Within GGA-PBE, CdSO4 (cadmium sulfate) (Cmcm) is found to have a cell volume (Z = 4) of 313.7 Å³ and a volume per atom of 13.07 Å³.